Simulation summary

Compound  Symmetry  System  Functional  Calculated energy band gap [eV]  experimental value
C₁₆H₁₀AuN₆NaS₆  P2₁/c  -  HSE06  2.17  -
TaRhIrAl  Pmmm  -  HSE06  0.00  -
Fr₂SiB₄O₉  C2  -  HSE06  6.04  -
In₄Se₃ (tetraindium triselenide)  Pnnm  -  RPBE  0.44  band gap 0.65 eV
Ti₂MnIn  Cmmm  -  HSE06  0.00  -
LiNbCoAl  P4₂/mmc  -  sX-LDA  0.00  -
Sr₂Bi₂O₅  Pnma  -  B3LYP  3.73  -
Nb₄Ga₃  P6/mmm  -  LDA (VWN)  0.00  -
Li₃NbSeTe₃  R3m  -  DD-RSH-CAM  2.92  -
LaCu₂Sb₂  P4/nmm  without spin polarization  r2SCAN+rVV10  0.00  -
KBiF₆ (potassium hexafluorobismuthate(V))  P312  -  HSE06  5.84  -
Lu₃Co₂Ge₇  Cmmm  -  r2SCAN  0.00  -
rock-salt cadmium monosulfide  Fm-3m  (111)-plane biaxial strain: +3.6%  TPSS  0.38  unstrained CdS (phase not stated): band gap 2.42 eV (direct, bulk)
Cd₃Zn₃SeTe₅  P3m1  P = 1 GPa  HSE06  1.20  -
Ag₇Mg  Fmmm  -  rMS-RPBEl  0.00  -
LiSbTe₃O₁₂  P2  -  HSE06  3.47  -
Zn₄B₆O₁₂S  I-43m  -  HSE06  6.54  -
Sr2Ca6Mn8O23  Pmm2  -  HSE06  0.00  -
Sr₂GeO₄ (strontium orthogermanate)  Fddd  -  HSE06  5.23  -
NaZnF₃ (sodium trifluorozincate)  R3c  -  HSE06  6.21  -
C6H4ClN3O4  P21  -  HSE06  2.97  -
Ca₂OSe  I-42d  -  LDA  2.47  -
Ca₂Ag  P-62m  -  r2SCAN  0.00  -
Cs₂BaSrBi₂  P-4m2  -  r2SCAN  1.06  -